Computed values

At the GW (G₀W₀@r2SCAN) level, ordered Sn0.25Ge0.75S2 (space group #81) (in the SnGe3Se8 lattice) shows a calculated electronic band gap of 3.77 eV.